TM run on SrHN (Cmcm) finished: unit cell volume = 177.9 Å³, number of atoms in the cell = 12
DFT (r2SCAN) run on Cd6ZnSe3Te4 (R3m) finished: unit cell volume (hexagonal axes, 42 atoms) = 1321 Å³, volume per atom = 31.46 Å³
DFT (PBEsol) run on rhodium aluminum germanide (Rh2AlGe2) (P-3m1) finished: unit cell volume (5 atoms) = 77.25 Å³
r²SCAN+rVV10 run on monoclinic AlNbO4 finished: volume of the conventional unit cell = 280.6 Å³, number of formula units Z = 4
DFT (PBEsol) run on tin titanium oxide (SnTi2O6) (C2) finished: unit cell volume (Z = 2) = 337.7 Å³
SevenNet-0 (machine-learned potential) run on Si5GeP8 (Pm) finished: unit-cell volume = 297.6 Å³, number of formula units Z = 1, volume per atom = 21.26 Å³
DFT (r2SCAN) run on AgCuAl2Se4 (I-42m) finished: unit-cell volume (16 atoms) = 368.6 Å³
r²SCAN+D4 run on AuCu3-type LuPt3 finished: unit-cell volume (4 atoms) = 65.96 Å³
r²SCAN+rVV10 run on AgBi3 intermetallic (Cmce) finished: volume of the unit cell (32 atoms) = 908.2 Å³
GFN1-xTB (tight binding) run on Ga4N3As (R3m) finished: cell volume (hexagonal axes) = 374.3 Å³, number of atoms in the cell = 24
SevenNet-0 (machine-learned potential) run on SrIr3Ga2 intermetallic (P6/mmm) finished: volume of the unit cell = 110.8 Å³, number of formula units Z = 1
MACE-MPA-0 (machine-learned potential) run on tantalum hafnium carbide (TaHf3C4) (Pm-3m) finished: volume of the conventional unit cell = 97.28 Å³, number of formula units Z = 1
HSEsol run on lanthanum rhodium phosphide (LaRh2P2) (I4/mmm) finished: volume of the conventional unit cell = 167.8 Å³, number of atoms in the cell = 10, volume per atom = 16.78 Å³
hybrid DFT (HSE06) run on TaW2Al5 intermetallic (P4/mmm) finished: volume of the unit cell (Z = 1) = 123.2 Å³
DFT (r2SCAN) run on Be4Sc2CO2N2 (I4/mmm) finished: unit-cell volume (22 atoms) = 196.0 Å³
DFT (r2SCAN) run on Sr4Co3O10 (P21/c) finished: cell volume = 416.2 Å³, number of formula units Z = 2
DFT (PBEsol) run on Ga5AlP2As4 (R3) finished: cell volume (hexagonal axes) = 784.6 Å³, number of formula units Z = 3
DFT (r2SCAN) run on beryllium aluminum boride (Be5Al3B4) (I-42m) finished: unit-cell volume (Z = 2) = 231.4 Å³
r²SCAN+D3(BJ) run on cesium sodium zinc fluoride (Cs2NaZnF6) (Fm-3m) finished: volume of the conventional unit cell = 640.4 Å³, number of formula units Z = 4
OFR2 run on Hf2SnN (R3m) finished: cell volume V (hexagonal axes) = 195.7 Å³, number of atoms in the cell = 12
HSE06+D3 run on ordered PtS1.5Se0.5 (C2/m) finished: unit cell volume = 495.7 Å³, number of atoms in the cell = 24
DFT (PBEsol) run on barium aluminum niobium oxide (Ba2AlNbO6) (Fm-3m) finished: cell volume = 499.7 Å³, number of atoms in the cell = 40, volume per atom = 12.49 Å³
DFT (r2SCAN) run on L12 CoNi3 (Pm-3m) finished: unit cell volume = 42.44 Å³, number of atoms in the cell = 4
DFT-LDA run on hafnium zirconium carbide (HfZr2C3) (P-3m1) finished: volume of the conventional unit cell (6 atoms) = 73.92 Å³, volume per atom = 12.32 Å³
GFN1-xTB (tight binding) run on Ga5P4As (R3m) finished: cell volume (hexagonal axes) = 683.1 Å³, number of formula units Z = 3, volume per atom = 22.77 Å³
r²SCAN+D3(BJ) run on tantalum tungsten sulfide (TaWS4) (P-6m2) finished: volume of the unit cell (Z = 1) = 111.3 Å³
r²SCAN+rVV10 run on lithium magnesium indium telluride (LiMg2InTe4) (I-42m) finished: unit cell volume = 529.4 Å³, number of atoms in the cell = 16
GFN1-xTB (tight binding) run on scandium titanium nitride (ScTi3N4) (P63/mmc) finished: conventional cell volume = 154.9 Å³, number of formula units Z = 2, volume per atom = 9.684 Å³
DFT (PBEsol) run on tetra-auricupride (AuCu) finished: conventional cell volume (Z = 1) = 28.41 Å³
PET-MAD-S 1.6 (machine-learned potential) run on magnesium mercury selenide (MgHgSe2) (Cm) finished: unit-cell volume = 447.7 Å³, number of formula units Z = 4
r²SCAN+rVV10 run on CdGaSbS (Pca21) finished: unit cell volume = 425.0 Å³, number of atoms in the cell = 16
vdW-DF-C09 run on PtAg2CuAl4 intermetallic (P3m1) finished: unit cell volume = 127.2 Å³, number of atoms in the cell = 8